First-principles data

Cu2CdGeSe2S2 (space group C2) by HSE06 → unit cell volume (Z = 2) 346.9 Å³
La16MnIr7O48 (space group P-1) by r²SCAN → unit cell volume (Z = 1) 1048 Å³
MoNb2N3 (space group Cm) by PET-OMAD-S (machine-learned potential) → unit cell volume 124.7 Å³, number of formula units Z 2
gupeiite (Fe3Si) by r2SCAN+rVV10 → unit cell volume (16 atoms) 176.0 Å³, volume per atom 11.00 Å³
LaGaAl3 (space group I4mm) by PET-OMAD-S (machine-learned potential) → unit cell volume (Z = 2) 200.5 Å³
Ni2SiO5 (space group P-1) by r2SCAN+U → unit cell volume 177.0 Å³, number of atoms in the cell 16, volume per atom 11.06 Å³
Ge5Si9 (space group Imm2) by GFN1-xTB (tight binding) → unit cell volume 636.2 Å³, number of atoms in the cell 28
Sm2GeO5 (space group P21/c) by r²SCAN → unit cell volume 446.1 Å³, number of atoms in the cell 32
Ga2PBr (space group P-6m2) by LDA → unit cell volume 221.1 Å³, number of atoms in the cell 8
CrMoC (space group Ima2) by r²SCAN → unit cell volume 124.9 Å³, number of atoms in the cell 12, volume per atom 10.41 Å³
BeZnGa6As8 (space group F-43m) by r²SCAN → unit cell volume 1400 Å³, number of atoms in the cell 64
LiAlTiSe4 (space group I-4) by r²SCAN → unit cell volume 365.5 Å³, number of atoms in the cell 14
PdHCl6 (space group C2/m) by vdW-DF → unit cell volume 387.9 Å³, number of atoms in the cell 16
MoAsP (space group Cm) by GGA-PBEsol → unit cell volume (12 atoms) 185.5 Å³, volume per atom 15.46 Å³
tetragonal WSi2 by GGA-PBEsol → unit cell volume (6 atoms) 80.27 Å³
Rb3KGa4H4 (space group Pm) by SOGGA → unit cell volume 271.9 Å³, number of atoms in the cell 12
α-LiAlO2 (space group R-3m) by LDA → unit cell volume (hexagonal axes, 12 atoms) 93.16 Å³
V6PdSn (space group P3) by PET-OMAD-S (machine-learned potential) → unit cell volume (Z = 3) 336.7 Å³
CoCu2Al4 (space group Cmmm) by r²SCAN → unit cell volume 189.1 Å³, number of formula units Z 2
CdGeAs2 (space group Fdd2) by GGA-PBEsol → unit cell volume (32 atoms) 799.8 Å³
Zr2InZn (space group P4/mmm) by SG4 → unit cell volume 78.18 Å³, number of formula units Z 1
LiCr2IO6 (space group R3) by HSE06 → unit cell volume (hexagonal axes) 324.6 Å³, number of formula units Z 3
MgCd3S4 (space group P-4m2) by HSE06 → unit cell volume (8 atoms) 198.2 Å³
CaMnRuGe2 (space group I-4m2) by PET-OMat-S (machine-learned potential) → unit cell volume 180.7 Å³, number of atoms in the cell 10